First-principles data

Sn4Mg4O11 [P1, #1] was studied in r²SCAN, where its total spin moment per formula unit equals 0.00 μB.
Within r²SCAN, HgTeO4 [C2/c] is found to have a total spin moment per formula unit of 0.00 μB.